Simulation summary

1. Ir1 Ni3 Rh1 (space group P-1, No. 2): r2SCAN plasma energy ħω_p 4.60 eV, rms band velocity at the Fermi level 3.14 ×10⁵ m/s, ρ0λ product 8.33 ×10⁻¹⁶ Ω m², minimum plasma frequency 4.07 eV, ħω_p (max) 5.35 eV, best-axis ρλ 6.65 ×10⁻¹⁶ Ω m²
2. Ge1 N1 Sr1 (space group P4/nmm, No. 129): r2SCAN plasma energy ħω_p 5.06 eV, rms band velocity at the Fermi level 9.47 ×10⁵ m/s, ρ0λ product 19.8 ×10⁻¹⁶ Ω m², minimum plasma frequency 1.85 eV, ħω_p (max) 6.05 eV, best-axis ρλ 14.1 ×10⁻¹⁶ Ω m²
3. Al3 Au8 In2 (space group Cmmm, No. 65): r2SCAN plasma energy ħω_p 6.23 eV, rms band velocity at the Fermi level 9.88 ×10⁵ m/s, ρ0λ product 13.4 ×10⁻¹⁶ Ω m², minimum plasma frequency 5.74 eV, ħω_p (max) 6.84 eV, best-axis ρλ 11.3 ×10⁻¹⁶ Ω m²
4. Ca1 Ga6 Ir1 (space group P4/mmm, No. 123): r2SCAN plasma energy ħω_p 5.48 eV, rms band velocity at the Fermi level 8.53 ×10⁵ m/s, ρ0λ product 14.6 ×10⁻¹⁶ Ω m², minimum plasma frequency 4.84 eV, ħω_p (max) 5.78 eV, best-axis ρλ 13.0 ×10⁻¹⁶ Ω m²
5. Ru7 Ta1 (space group P-6m2, No. 187): r2SCAN plasma energy ħω_p 5.75 eV, rms band velocity at the Fermi level 4.08 ×10⁵ m/s, ρ0λ product 6.64 ×10⁻¹⁶ Ω m², minimum plasma frequency 5.29 eV, ħω_p (max) 6.58 eV, best-axis ρλ 4.69 ×10⁻¹⁶ Ω m²
6. Al1 Ba1 In2 Mg1 (space group I-4m2, No. 119): r2SCAN plasma energy ħω_p 3.92 eV, rms band velocity at the Fermi level 7.17 ×10⁵ m/s, ρ0λ product 24.4 ×10⁻¹⁶ Ω m², minimum plasma frequency 2.57 eV, ħω_p (max) 4.45 eV, best-axis ρλ 19.5 ×10⁻¹⁶ Ω m²
7. Cu2 Se1 (space group C2/m, No. 12): r2SCAN+rVV10 plasma energy ħω_p 1.84 eV, rms band velocity at the Fermi level 3.95 ×10⁵ m/s, ρ0λ product 60.3 ×10⁻¹⁶ Ω m², minimum plasma frequency 1.16 eV, ħω_p (max) 2.24 eV, best-axis ρλ 40.2 ×10⁻¹⁶ Ω m²
8. YAgAuZn (space group F-43m): r2SCAN plasma energy ħω_p 5.96 eV, rms band velocity at the Fermi level 7.04 ×10⁵ m/s, ρ0λ product 10.4 ×10⁻¹⁶ Ω m²
9. Y4Co3Ga16 (space group P4/mmm): r2SCAN plasma energy ħω_p 2.69 eV, rms band velocity at the Fermi level 5.58 ×10⁵ m/s, ρ0λ product 40.2 ×10⁻¹⁶ Ω m², minimum plasma frequency 1.50 eV, ħω_p (max) 3.12 eV, best-axis ρλ 30.7 ×10⁻¹⁶ Ω m²
10. B1 N1 Sn2 Ti4 (space group P-3m1, No. 164): r2SCAN plasma energy ħω_p 4.01 eV, rms band velocity at the Fermi level 4.75 ×10⁵ m/s, ρ0λ product 15.7 ×10⁻¹⁶ Ω m², minimum plasma frequency 2.60 eV, ħω_p (max) 4.55 eV, best-axis ρλ 12.0 ×10⁻¹⁶ Ω m²
11. Cl9 Cs3 Mn2 Na1 (space group P-3m1, No. 164): r2SCAN+U+rVV10 plasma energy ħω_p 0.81 eV, rms band velocity at the Fermi level 2.18 ×10⁵ m/s, ρ0λ product 171 ×10⁻¹⁶ Ω m², minimum plasma frequency 0.49 eV, ħω_p (max) 0.92 eV, best-axis ρλ 133 ×10⁻¹⁶ Ω m²
12. Hf3 Nb1 Zn8 (space group R3m, No. 160): r2SCAN plasma energy ħω_p 2.37 eV, rms band velocity at the Fermi level 2.60 ×10⁵ m/s, ρ0λ product 25.8 ×10⁻¹⁶ Ω m², minimum plasma frequency 2.07 eV, ħω_p (max) 2.50 eV, best-axis ρλ 22.8 ×10⁻¹⁶ Ω m²
13. Al4 La2 Pt3 Zn1 (space group P-4m2, No. 115): r2SCAN plasma energy ħω_p 4.09 eV, rms band velocity at the Fermi level 4.16 ×10⁵ m/s, ρ0λ product 13.6 ×10⁻¹⁶ Ω m², minimum plasma frequency 2.48 eV, ħω_p (max) 4.69 eV, best-axis ρλ 10.5 ×10⁻¹⁶ Ω m²
14. Al1 Rh1 Sc4 (space group F-43m, No. 216): r2SCAN plasma energy ħω_p 1.03 eV, rms band velocity at the Fermi level 1.06 ×10⁵ m/s, ρ0λ product 57.5 ×10⁻¹⁶ Ω m²
15. La2 P1 Pd4 Sb3 (space group P-4m2, No. 115): r2SCAN plasma energy ħω_p 3.71 eV, rms band velocity at the Fermi level 6.31 ×10⁵ m/s, ρ0λ product 23.1 ×10⁻¹⁶ Ω m², minimum plasma frequency 2.49 eV, ħω_p (max) 4.20 eV, best-axis ρλ 18.0 ×10⁻¹⁶ Ω m²
16. Al5 Cu3 La1 (space group Cmcm, No. 63): r2SCAN plasma energy ħω_p 3.34 eV, rms band velocity at the Fermi level 6.01 ×10⁵ m/s, ρ0λ product 28.7 ×10⁻¹⁶ Ω m², minimum plasma frequency 2.36 eV, ħω_p (max) 4.68 eV, best-axis ρλ 15.8 ×10⁻¹⁶ Ω m²
17. Ag1 Bi1 Sn2 (space group R-3m, No. 166): r2SCAN+rVV10 plasma energy ħω_p 9.21 eV, rms band velocity at the Fermi level 13.7 ×10⁵ m/s, ρ0λ product 8.23 ×10⁻¹⁶ Ω m², minimum plasma frequency 8.26 eV, ħω_p (max) 9.64 eV, best-axis ρλ 7.63 ×10⁻¹⁶ Ω m²
18. Ni1 Si3 Y2 (space group P6/mmm, No. 191): r2SCAN plasma energy ħω_p 3.36 eV, rms band velocity at the Fermi level 4.63 ×10⁵ m/s, ρ0λ product 21.2 ×10⁻¹⁶ Ω m², minimum plasma frequency 3.09 eV, ħω_p (max) 3.49 eV, best-axis ρλ 20.3 ×10⁻¹⁶ Ω m²
19. Sr2La4Sb3O2 (space group I4/mmm): r2SCAN+rVV10 plasma energy ħω_p 2.35 eV, rms band velocity at the Fermi level 4.89 ×10⁵ m/s, ρ0λ product 48.3 ×10⁻¹⁶ Ω m², minimum plasma frequency 0.29 eV, ħω_p (max) 2.87 eV, best-axis ρλ 32.3 ×10⁻¹⁶ Ω m²
20. Cr1 Zn3 (space group Cmcm, No. 63): r2SCAN plasma energy ħω_p 3.81 eV, rms band velocity at the Fermi level 4.68 ×10⁵ m/s, ρ0λ product 17.1 ×10⁻¹⁶ Ω m², minimum plasma frequency 2.32 eV, ħω_p (max) 4.96 eV, best-axis ρλ 11.1 ×10⁻¹⁶ Ω m²
21. Ca5Rh19P12 (space group P-62m): r2SCAN plasma energy ħω_p 1.46 eV, rms band velocity at the Fermi level 1.33 ×10⁵ m/s, ρ0λ product 36.8 ×10⁻¹⁶ Ω m², minimum plasma frequency 0.98 eV, ħω_p (max) 2.11 eV, best-axis ρλ 18.4 ×10⁻¹⁶ Ω m²
22. Mg2 Rh4 Sn1 Ti1 (space group P4/mmm, No. 123): r2SCAN plasma energy ħω_p 3.79 eV, rms band velocity at the Fermi level 5.72 ×10⁵ m/s, ρ0λ product 21.5 ×10⁻¹⁶ Ω m², minimum plasma frequency 3.40 eV, ħω_p (max) 4.46 eV, best-axis ρλ 15.9 ×10⁻¹⁶ Ω m²
23. Ti3Cu2Ga4 (space group C2/m): r2SCAN plasma energy ħω_p 3.09 eV, rms band velocity at the Fermi level 3.42 ×10⁵ m/s, ρ0λ product 19.0 ×10⁻¹⁶ Ω m², minimum plasma frequency 2.24 eV, ħω_p (max) 4.25 eV, best-axis ρλ 11.5 ×10⁻¹⁶ Ω m²
24. Al1 Ge2 La1 Pt1 (space group I4mm, No. 107): r2SCAN plasma energy ħω_p 5.01 eV, rms band velocity at the Fermi level 7.05 ×10⁵ m/s, ρ0λ product 14.7 ×10⁻¹⁶ Ω m², minimum plasma frequency 4.10 eV, ħω_p (max) 5.41 eV, best-axis ρλ 12.7 ×10⁻¹⁶ Ω m²
25. Au1 Ga1 V1 (space group P4/nmm, No. 129): r2SCAN plasma energy ħω_p 3.75 eV, rms band velocity at the Fermi level 3.63 ×10⁵ m/s, ρ0λ product 16.4 ×10⁻¹⁶ Ω m², minimum plasma frequency 1.38 eV, ħω_p (max) 4.49 eV, best-axis ρλ 11.7 ×10⁻¹⁶ Ω m²
26. Bi1 O14 Ru4 Yb3 (space group R-3m, No. 166): r2SCAN plasma energy ħω_p 1.11 eV, rms band velocity at the Fermi level 0.75 ×10⁵ m/s, ρ0λ product 46.1 ×10⁻¹⁶ Ω m², minimum plasma frequency 0.99 eV, ħω_p (max) 1.16 eV, best-axis ρλ 42.8 ×10⁻¹⁶ Ω m²
27. Al4 Rh1 Sr1 (space group Pmma, No. 51): r2SCAN plasma energy ħω_p 3.96 eV, rms band velocity at the Fermi level 6.47 ×10⁵ m/s, ρ0λ product 21.5 ×10⁻¹⁶ Ω m², minimum plasma frequency 3.24 eV, ħω_p (max) 4.54 eV, best-axis ρλ 17.1 ×10⁻¹⁶ Ω m²
28. Bi2 S1 Sc2 Sr2 (space group I4/mmm, No. 139): r2SCAN+rVV10 plasma energy ħω_p 2.22 eV, rms band velocity at the Fermi level 2.94 ×10⁵ m/s, ρ0λ product 32.2 ×10⁻¹⁶ Ω m², minimum plasma frequency 1.43 eV, ħω_p (max) 2.52 eV, best-axis ρλ 25.4 ×10⁻¹⁶ Ω m²
29. Ge1 Pd1 Si2 Sr1 (space group I4mm, No. 107): r2SCAN plasma energy ħω_p 5.03 eV, rms band velocity at the Fermi level 7.80 ×10⁵ m/s, ρ0λ product 16.2 ×10⁻¹⁶ Ω m², minimum plasma frequency 3.80 eV, ħω_p (max) 5.55 eV, best-axis ρλ 14.0 ×10⁻¹⁶ Ω m²
30. Sr6Pd2PtN (space group P21/c): r2SCAN plasma energy ħω_p 1.95 eV, rms band velocity at the Fermi level 2.63 ×10⁵ m/s, ρ0λ product 37.1 ×10⁻¹⁶ Ω m², minimum plasma frequency 1.82 eV, ħω_p (max) 2.10 eV, best-axis ρλ 31.6 ×10⁻¹⁶ Ω m²
31. Cu1 Ga1 Y1 (space group C2/m, No. 12): r2SCAN plasma energy ħω_p 4.06 eV, rms band velocity at the Fermi level 5.05 ×10⁵ m/s, ρ0λ product 16.5 ×10⁻¹⁶ Ω m², minimum plasma frequency 3.35 eV, ħω_p (max) 4.56 eV, best-axis ρλ 13.8 ×10⁻¹⁶ Ω m²
32. Am1 N2 Y1 (space group R-3m, No. 166): r2SCAN plasma energy ħω_p 2.64 eV, rms band velocity at the Fermi level 2.89 ×10⁵ m/s, ρ0λ product 21.1 ×10⁻¹⁶ Ω m², minimum plasma frequency 1.75 eV, ħω_p (max) 2.99 eV, best-axis ρλ 16.4 ×10⁻¹⁶ Ω m²